ordered Y₂Sn₀.₅Ge₀.₅N (#187) by r2SCAN → plasma frequency 3.69 eV, root-mean-square Fermi velocity 6.21 ×10⁵ m/s, interconnect figure of merit ρλ 23.6 ×10⁻¹⁶ Ω m², ωp,min 1.26 eV, largest intraband plasma frequency 4.43 eV, product of bulk resistivity and mean free path (ρ0λ) along the optimal axis 16.6 ×10⁻¹⁶ Ω m²
amorphous Ta₀.₄₄W₀.₃₃Nb₀.₂₃O₂.₆₇ by r2SCAN with HSE06's shift (remark: a learned potential made the glass) → calculated optical gap E_opt from Tauc extrapolation 4.087 eV, refractive index n at λ = 633 nm 1.996
Tl₂HSCl (#99) by PBEsol → calculated VBM–CBM gap 0.94 eV
Ru₆ZnP₄ (#187) by r2SCAN → Fermi-level DOS projected onto Ru 4d orbitals (per eV per Ru atom) 0.61, Fermi-level DOS projected onto Zn 3d orbitals (per eV per Zn atom) 0.007, Fermi-level DOS projected onto P 3p orbitals (per eV per P atom) 0.12